| Formula | Symmetry | Functional | Result |
|---|---|---|---|
| Hg2Ge2B4O11 | C2 | PBE | unit-cell volume 1461 Å³; number of formula units Z 2 |
| MnFeCo3Ni2Pd | No. 15 | PET-OMat-S (machine-learned potential) | unit-cell volume 377.4 Å³; number of formula units Z 4 |
| strontium nitride chloride (Sr2NCl) | No. 166 | PBEsol | unit-cell volume (hexagonal axes, 12 atoms) 268.0 Å³ |
| Rb4Nb4Mo3O14 | No. 174 | r²SCAN | unit-cell volume (25 atoms) 359.0 Å³ |